DFT results

crystal  symmetry  method  result
monoclinic Ti2PdS4  C2/m, monoclinic  DFT (r2SCAN)  modulus of rigidity (G) 36.3 GPa; tensile modulus 95.7 GPa; Poisson's ratio (μ) 0.32; theoretical density 4.49 g/cm^3; inverse volume compressibility 85.9 GPa; AU 1.6
monoclinic Zr4TeS11  Pm, monoclinic  r²SCAN+rVV10  modulus of rigidity (G) 24 GPa; tensile modulus 59 GPa
orthorhombic AlPtNd  Pnma, orthorhombic  DFT (r2SCAN)  modulus of rigidity (G) 30.8 GPa; tensile modulus 84.5 GPa; Poisson's ratio (μ) 0.37; theoretical density 9.69 g/cm^3; inverse volume compressibility 109 GPa; AU 0.71
Co3Zn5  Cmmm  DFT (r2SCAN)  modulus of rigidity (G) 56 GPa; tensile modulus 147 GPa
Ag2SnSiS4  Pmn21  DFT (r2SCAN)  modulus of rigidity (G) 14.1 GPa; tensile modulus 38.3 GPa; Poisson's ratio (μ) 0.36; theoretical density 4.47 g/cm^3; inverse volume compressibility 42.8 GPa; AU 3.1
orthorhombic Ru3Ni3Nb2  Pmmm, orthorhombic  DFT (r2SCAN)  modulus of rigidity (G) 122 GPa; tensile modulus 316 GPa; Poisson's ratio (μ) 0.29; theoretical density 10.4 g/cm^3; inverse volume compressibility 254 GPa; AU 0.61
NaVO(PO4)  P21/c  r²SCAN+U  modulus of rigidity (G) 60.4 GPa; tensile modulus 151 GPa; Poisson's ratio (μ) 0.25; theoretical density 3.49 g/cm^3; inverse volume compressibility 94.8 GPa; AU 0.60
trigonal AuAg3Pt2  P-3m1, trigonal  DFT (r2SCAN)  modulus of rigidity (G) 47.8 GPa; tensile modulus 131 GPa; Poisson's ratio (μ) 0.37; theoretical density 15.4 g/cm^3; inverse volume compressibility 162 GPa; AU 1.4